Calculated properties

triclinic C7H3Cl2NO (space group P-1) / r2SCAN+rVV10 shifted to the HSE06 gap / absorption threshold for vertical transitions at α = 1 μm⁻¹: 4.17 eV / calculated energy difference ΔE (absorption onset minus band gap): 0.13 eV / absorption threshold for vertical transitions at α = 10 μm⁻¹: 4.28 eV / direct absorption coefficient at 589 nm: 0.00 per μm / photovoltaic efficiency limit of a 0.5 μm film from direct optical transitions: 0.0 %
monoclinic Rb2Tl3OsO6 (space group C2/m) / r²SCAN / minimum Os–O interatomic distance: 1.87 Å / minimum Tl–O interatomic distance: 2.45 Å / minimum Rb–O interatomic distance: 2.77 Å
trigonal AgMgGaF6 (space group P-31c), Pr-for-Ag substitution / r2SCAN with HSE06 band edges (remark: further charges may be stable) / unpaired electron count excluding 4f shells at charge +2: 0.00 / unpaired electron count excluding 4f shells at charge +1: 1
Ba0.5Pb0.5Hf0.75Sn0.25O3/SrxPb1−xSnO3 (x = 0.5) heterojunction, (001) orientation, at the in-plane lattice constant of NdScO3 / a dielectric-dependent hybrid+SOC / valence-band offset (Ba0.5Pb0.5Hf0.75Sn0.25O3 minus Sr0.5Pb0.5SnO3): -0.073 eV / calculated band gap of Ba0.5Pb0.5Hf0.75Sn0.25O3: 4.142 eV / calculated band gap of Sr0.5Pb0.5SnO3: 3.345 eV
orthorhombic ScGa2N3 (space group Immm), in the unit cell of ScIn2N3 / r2SCANh / calculated Eg^dir: 1.384 eV
tetragonal TbCoB (space group P4/nmm) / r2SCAN+DMFT at 600 K with a fixed double counting (remark: 4f levels left out) / T_vis of a 10 nm metal film from DMFT: 29 % / Eg from paramagnetic DMFT optics: 0.0 eV / optical spectral weight ratio SW_DMFT/SW_band (0.5 eV cutoff): 97 % / optical absorption coefficient α at λ = 5000 nm (DMFT): 33.6 per μm / 5000 nm optical reflectivity within DMFT: 92 % / solar-weighted absorptance of a smooth, flat surface from dynamical mean-field theory: 47.9 %
hexagonal La2O3 (space group P-3m1), interstitial As / HSE06 / E(+5/+3) - E_VBM: 1.21 eV / E_CBM - E(+5/+3): 4.07 eV / E(+3/-1) - E_VBM: 2.92 eV / E_CBM - E(+3/-1): 2.36 eV / E(-1/-3) - E_VBM: 3.63 eV / E_CBM - E(-1/-3): 1.65 eV
triclinic ZnVF6 (space group P-1) / r2SCAN+U / bulk modulus K: 27 GPa
triclinic SnH6C2OSF2 (space group P-1) / HSE06 / calculated energy band gap: 5.09 eV
CsBePaSe4 (space group P21/m) / r2SCAN+rVV10 / average Cs Bader charge: 0.81 e / average Be Bader charge: 1.62 e / average Pa Bader charge: 2.18 e / average Se Bader charge: -1.15 e
FeSi-type PdAl, W-for-Pd substitution, substitution level 1/16 / r²SCAN / lattice constant a: 4.879 Å / ⟨d⟩ from the doped site to its 13 NNs: 2.808 Å / relative change in mean atomic volume: 0.894 %
orthorhombic iridium(IV) sulfide (space group Pnma) / r2SCAN+SOC (remark: The undoped crystal's own electrons and holes change the coefficient by 10 μV/K or more up to 10¹⁸ per cm³ at 600 K and up to 10²⁰ at 900 K, and the second set's often at heavier doping and lower temperature too. Those values hang on the gap, and on giving electrons and holes the same relaxation time. r2SCAN usually makes a gap too narrow. HSE06 gives these bands a gap of 1.11 eV) / intrinsic carrier concentration at 300 K: 6.1e+14 cm^-3 / intrinsic carrier concentration at 600 K: 8.9e+17 cm^-3 / intrinsic carrier concentration at 900 K: 1.4e+19 cm^-3
orthorhombic Ba2AgF8 (space group Immm), at a temperature of 300 K / r²SCAN / κL along a: 1.2 W m-1 K-1 / LTC along the b-axis: 1.5 W m-1 K-1 / lattice thermal conductivity along [001]: 1.0 W m-1 K-1
CeAg2UO2Te2 (space group P4mm) / r²SCAN / formation enthalpy: -1.88 eV per atom
tetragonal CuAuGa2S4 (space group I-4) / HSE06+SOC / electrical conductivity per relaxation time σ/τ of the undoped material at 900 K: 0.00034 ×10¹⁸ per Ω m s
monoclinic C12H10CrO3S (space group P21) / r2SCAN+rVV10 / n-type DOS effective mass: 9.4 m_e / CB effective density of states at 300 K: 7.3e+20 cm^-3 / energy difference between the first and second conduction bands: 0.00 eV / mh: 24 m_e / density of states effective mass of holes: 15 m_e / VB effective density of states at 300 K: 1.4e+21 cm^-3